DFT results

L12 CoPd3
functional: r2SCAN
conventional cell volume (Z = 1): 56.96 Å³

Ag in Im-3m
functional: PET-OMat-S (machine-learned potential)
unit cell volume (2 atoms): 35.81 Å³
volume per atom: 17.90 Å³

MgCd3Te4 in P-4m2, no. 115
functional: vdW-DF-cx
conventional cell volume: 273.6 Å³
number of formula units Z: 1

Cd2HgZnSe4 in Cm, no. 8
functional: HSE06
cell volume (16 atoms): 440.7 Å³